Simulation summary

Calculations on SrAl2O4 (space group C2, #5) with G0W0 from r2SCAN (with r2SCAN's spin-orbit coupling added) yield a theoretical spin-orbit-corrected G0W0 minimum direct gap of 7.41 eV and a theoretical G0W0+SOC direct–fundamental gap difference of 0.15 eV.

Calculations on KSrSb (space group P4/nmm, #129) with G0W0 from r2SCAN (with r2SCAN's spin-orbit coupling added) yield a theoretical spin-orbit-corrected G0W0 minimum direct gap of 2.24 eV and a theoretical G0W0+SOC direct–fundamental gap difference of 0.03 eV.

Calculations on chalcopyrite BeGeAs2 with G0W0 from r2SCAN (with r2SCAN's spin-orbit coupling added) yield a theoretical spin-orbit-corrected G0W0 minimum direct gap of 1.80 eV and a theoretical G0W0+SOC direct–fundamental gap difference of 0.37 eV.

With G0W0 from r2SCAN, we obtain for BN (space group P63mc) a theoretical spin-orbit-corrected G0W0 minimum direct gap of 10.20 eV and a theoretical G0W0+SOC direct–fundamental gap difference of 2.29 eV.

Calculations on HgZnSeS (space group R3m) with G0W0 from r2SCAN (with r2SCAN's spin-orbit coupling added) yield a theoretical spin-orbit-corrected G0W0 minimum direct gap of 1.23 eV and a theoretical G0W0+SOC direct–fundamental gap difference of 0.00 eV.

With G0W0 from r2SCAN (with r2SCAN's spin-orbit coupling added), we obtain for Cd5SeS4 (space group R3m, #160) a theoretical spin-orbit-corrected G0W0 minimum direct gap of 1.89 eV and a theoretical G0W0+SOC direct–fundamental gap difference of 0.00 eV.

With G0W0 from r2SCAN (with r2SCAN's spin-orbit coupling added), we obtain for Bi2O2(SO4) (space group P2_1/c, #14) a theoretical spin-orbit-corrected G0W0 minimum direct gap of 5.15 eV and a theoretical G0W0+SOC direct–fundamental gap difference of 0.17 eV.

Calculations on Ga2SbP (space group I-42d, #122) with G0W0 from r2SCAN (with r2SCAN's spin-orbit coupling added) yield a theoretical spin-orbit-corrected G0W0 minimum direct gap of 1.54 eV and a theoretical G0W0+SOC direct–fundamental gap difference of 0.00 eV.